r2SCAN with spin–orbit coupling gives LiLuIn2F6 (Fm-3m) a valence spin splitting of 0.00 meV, a valence spin splitting coefficient α of 0.00 eV Å, a conduction spin splitting of 0.00 meV and a conduction spin splitting coefficient α of 0.00 eV Å. MACE-MPA-0 (machine-learned potential) gives Ti2NbAl3 (P-6m2) an energy of formation of -0.25 eV per atom. r2SCAN+rVV10 predicts that GeBi2Se4 (R-3m) has a calculated smallest direct gap of 0.670 eV. PBEsol+DMFT gives Co2Fe (P21/m) a largest lasting moment of a d shell in the paramagnet of 0.982 μB, a largest instantaneous moment of a d shell of 2.056 μB and a mass enhancement of the quasiparticles of 1.930. DFT (r2SCAN) predicts that Y8CSe3S3 (R-3m) has a states at the Fermi level of 0.43 per eV per atom. r2SCAN with spin–orbit coupling predicts that n-type carriers in C3H9Li2NO7S (P-1) (remark: The electrons are so heavy that they may hop rather than move in bands, which the calculation assumes) has a Seebeck coefficient at 300 K (doping 1e+18 per cm³) of -708 μV/K, a Seebeck coefficient at 300 K (doping 1e+19 per cm³) of -510 μV/K, a Seebeck coefficient at 300 K (doping 1e+20 per cm³) of -310 μV/K and a Seebeck coefficient at 300 K (doping 1e+21 per cm³) of -101 μV/K. r2SCAN+rVV10 with HSE06 band edges predicts that a vacancy on the chlorine sublattice in double perovskite ErNaCs2Cl6 has a unpaired electrons (charge +1) of 0.00, a unpaired electrons (charge 0) of 1 and a unpaired electrons (charge -1) of 0.00. DFT (r2SCAN) predicts that Ti2Hf2N3 (C2/m) has an elastic constant (C46) of -10.2 GPa.